| Crystal | Space group | Method | Sommerfeld coefficient γ in r2SCAN [mJ/(mol K²)] |
|---|---|---|---|
| TmTa5B12 | R-3m | r²SCAN with the coupling to phonons | 16.47 |